First-principles data

| Formula | Symmetry | Theory | Remark | Dissociative chemisorption energy of H2S with fragments on neighbouring sites at the r²SCAN level [eV] |
|---|---|---|---|---|
| BiPd5RhMg5(001) slab | P4/nmm | DFT-r2SCAN | on (001), S next to Bi and Pd, H to Rh | -0.18 |